Computed values

formula & symmetry & method & result \\
\hline
Ba3Ni2Sb4 & C2/m, No. 12 & r²SCAN+rVV10 & second-order elastic constant C11 69.0 GPa; second-order elastic constant C12 19.4 GPa; second-order elastic constant C13 19.2 GPa; second-order elastic constant C22 78.6 GPa; second-order elastic constant C23 29.1 GPa; second-order elastic constant C33 58.4 GPa \\
Sc6GaAs2 & P-62m, No. 189 & DFT (r2SCAN) & second-order elastic constant C11 153 GPa; second-order elastic constant C12 56.2 GPa; second-order elastic constant C13 48.7 GPa; second-order elastic constant C33 133 GPa; second-order elastic constant C44 55.1 GPa \\
Sc8Mg & Fmmm, No. 69 & DFT (r2SCAN) & second-order elastic constant C44 45.1 GPa; second-order elastic constant C55 44.9 GPa; second-order elastic constant C66 46.6 GPa \\
C24H38Br2NiO2P2 & P-1, No. 2 & r²SCAN+rVV10 & second-order elastic constant C11 21.5 GPa; second-order elastic constant C12 6.9 GPa; second-order elastic constant C13 8.4 GPa; second-order elastic constant C22 17.7 GPa; second-order elastic constant C23 9.7 GPa; second-order elastic constant C33 24.6 GPa \\
Ca8GaGe2 & C2/m, No. 12 & DFT (r2SCAN) & second-order elastic constant C46 -4.4 GPa \\
AgBi2Se3F & P21/m & DFT (r2SCAN) & second-order elastic constant C44 14.9 GPa; second-order elastic constant C55 21.5 GPa; second-order elastic constant C66 12.7 GPa; second-order elastic constant C15 -0.3 GPa; second-order elastic constant C25 -5.7 GPa; second-order elastic constant C35 1.6 GPa \\
CaAsO3 & P-1 & DFT (r2SCAN) & second-order elastic constant C11 99.4 GPa; second-order elastic constant C12 30.5 GPa; second-order elastic constant C13 38.8 GPa; second-order elastic constant C22 123 GPa; second-order elastic constant C23 37.4 GPa; second-order elastic constant C33 114 GPa \\
Ag2HgGeS4 & Pc & DFT (r2SCAN) & second-order elastic constant C46 -0.4 GPa \\
Ta2P & Pnnm, No. 58 & DFT (r2SCAN) & second-order elastic constant C44 151 GPa; second-order elastic constant C55 133 GPa; second-order elastic constant C66 92.1 GPa \\
Co2AgZn9 & P4/mmm, No. 123 & DFT (r2SCAN) & second-order elastic constant C11 149 GPa; second-order elastic constant C12 82.7 GPa; second-order elastic constant C13 103 GPa; second-order elastic constant C33 153 GPa; second-order elastic constant C44 72.7 GPa; second-order elastic constant C66 65.2 GPa \\
MnP4O12 & P2_1, No. 4 & r²SCAN+U & second-order elastic constant C11 109 GPa; second-order elastic constant C12 26.8 GPa; second-order elastic constant C13 21.5 GPa; second-order elastic constant C22 110 GPa; second-order elastic constant C23 3.4 GPa; second-order elastic constant C33 38.0 GPa \\
SrPbGeO4 & P2_12_12_1, No. 19 & DFT (r2SCAN) & second-order elastic constant C11 115 GPa; second-order elastic constant C12 29.2 GPa; second-order elastic constant C13 49.9 GPa; second-order elastic constant C22 105 GPa; second-order elastic constant C23 37.1 GPa; second-order elastic constant C33 136 GPa \\
HoSI & Pmmn, No. 59 & r²SCAN+rVV10 & second-order elastic constant C11 68.0 GPa; second-order elastic constant C12 18.6 GPa; second-order elastic constant C13 8.9 GPa; second-order elastic constant C22 101 GPa; second-order elastic constant C23 13.5 GPa; second-order elastic constant C33 16.3 GPa \\
MgCd4Te5 & R3m, No. 160 & r²SCAN+rVV10 and r²SCAN & second-order elastic constant C11 63.6 GPa; second-order elastic constant C12 32.7 GPa; second-order elastic constant C13 28.7 GPa; second-order elastic constant C33 66.7 GPa; second-order elastic constant C44 11.6 GPa; second-order elastic constant C14 -5.3 GPa \\
Ba3SiI2 & Fddd, No. 70 & r²SCAN+rVV10 & second-order elastic constant C44 8.3 GPa; second-order elastic constant C55 21.6 GPa; second-order elastic constant C66 8.9 GPa \\
HfNbB3 & Cmcm, No. 63 & DFT (r2SCAN) & second-order elastic constant C44 230 GPa; second-order elastic constant C55 265 GPa; second-order elastic constant C66 250 GPa \\